DFT results

r2SCAN+rVV10 predicts that C49 TiSi2 has a unit cell volume of 168.8 Å³ and a number of atoms in the cell of 12.
r2SCAN predicts that Ca2Mg3Ir2Ga in Cm has a cell volume V (16 atoms) of 341.4 Å³.
PBE+D3(BJ) predicts that hexagonal In2NP in P-6m2, no. 187 has a unit-cell volume (Z = 1) of 97.15 Å³.
r2SCAN+D4 predicts that orthorhombic Dy2Al2TeSe5 in Amm2, no. 38 has a volume of the conventional unit cell of 448.2 Å³, a number of formula units Z of 2 and a volume per atom of 22.41 Å³.
r2SCAN+U predicts that monoclinic RaMn2O(PO4)2 in C2, no. 5 has a volume of the conventional unit cell of 381.6 Å³, a number of formula units Z of 2 and a volume per atom of 13.63 Å³.
LDA gives rhombohedral ordered Sc0.5In0.5N in R-3m, no. 166 a unit cell volume (hexagonal axes, 12 atoms) of 137.9 Å³.
PET-OMat-S (machine-learned potential) predicts that tetragonal Mn2Ge in I4/mmm, no. 139 has a unit cell volume of 162.3 Å³ and a number of formula units Z of 4.
r2SCAN gives orthorhombic MgP2 in Cmce, no. 64 a unit-cell volume of 671.9 Å³ and a number of atoms in the cell of 36.
SevenNet-l3i5 (machine-learned potential) gives Na2TaSbO6 in R-3 a volume of the unit cell (hexagonal axes, Z = 3) of 361.5 Å³ and a volume per atom of 12.05 Å³.
PBEsol predicts that orthorhombic MgPb2Hg2Te5 in Imm2, no. 44 has a cell volume of 776.2 Å³, a number of formula units Z of 2 and a volume per atom of 38.81 Å³.
PET-OMat-S (machine-learned potential) predicts that cubic NbCoPb in F-43m, no. 216 has a unit-cell volume (Z = 4) of 223.4 Å³.
r2SCAN predicts that tetragonal UAu2Sn in I4/mmm, no. 139 has a unit-cell volume (Z = 2) of 177.7 Å³ and a volume per atom of 22.21 Å³.
r2SCAN+rVV10 gives monoclinic InTaOCl4 in C2, no. 5 a unit cell volume of 328.9 Å³, a number of atoms in the cell of 14 and a volume per atom of 23.49 Å³.
PBE predicts that monoclinic Y3Ga2AlN6 in Cm, no. 8 has a unit cell volume (Z = 2) of 353.3 Å³ and a volume per atom of 14.72 Å³.
PBE predicts that rhombohedral SrHgTe2 in R-3m, no. 166 has a volume of the unit cell (hexagonal axes) of 408.2 Å³ and a number of atoms in the cell of 12.
optB86b-vdW gives rhombohedral MgBi2Te4 in R-3m, no. 166 a unit cell volume (hexagonal axes, 21 atoms) of 678.4 Å³.
rVV10 predicts that MgPt5Sn in P4/mmm has a volume of the conventional unit cell of 125.5 Å³, a number of formula units Z of 1 and a volume per atom of 17.92 Å³.
r2SCAN+U gives rhombohedral CaMgV2O4 in R-3m, no. 166 a volume of the conventional unit cell (hexagonal axes) of 255.4 Å³, a number of atoms in the cell of 24 and a volume per atom of 10.64 Å³.
HSE06+D3 gives monoclinic YO(NO3) in C2/m, no. 12 a volume of the conventional unit cell of 312.2 Å³ and a number of atoms in the cell of 24.
PBEsol gives Pb5Sn2Se7 in Immm a unit cell volume of 778.8 Å³ and a number of atoms in the cell of 28.
r2SCAN+U+rVV10 predicts that cubic Cs2MnI6 in Fm-3m, no. 225 has a volume of the unit cell (36 atoms) of 1449 Å³ and a volume per atom of 40.24 Å³.
r2SCAN gives tetragonal Ag4InSn2Sb in I4/mmm, no. 139 a unit cell volume of 378.0 Å³ and a number of atoms in the cell of 16.
PET-OMat-S (machine-learned potential) predicts that tetragonal CaTi2In4 in I4/mmm, no. 139 has a conventional cell volume of 315.2 Å³ and a number of atoms in the cell of 14.
GFN1-xTB (tight binding) gives hexagonal WMo3Se8 in P-6m2, no. 187 (remark: doubtful: it relaxed to a cell whose proportions differ from the given one's by over 8%) a unit cell volume of 237.0 Å³ and a number of formula units Z of 1.